Computed values

* Ta2ZrAsP2 [Amm2]: r2SCAN+SOC unit-cell volume 207.8 Å³, number of atoms in the cell 12
* La3Al [Pm-3m, No. 221]: r²SCAN unit-cell volume 123.9 Å³, number of formula units Z 1
* Tl4MoS4 [P-43m, No. 215]: r²SCAN (remark: doubtful) unit-cell volume 261.7 Å³, number of atoms in the cell 9
* Ga3AlAs2P2 [Cm]: r²SCAN unit-cell volume (16 atoms) 344.4 Å³